| Crystal | Space group | System | Functional | Unpaired electrons (charge 0) | Unpaired electrons (charge -1) |
|---|---|---|---|---|---|
| GeSi2As3 | C2/m | substitutional C impurity at the As site (CAs), Wyck. 4i, x/a = 0.33, y/b = 0, z/c = 0.33 | r2SCAN+rVV10 with HSE06 band edges | 1 | 0.00 |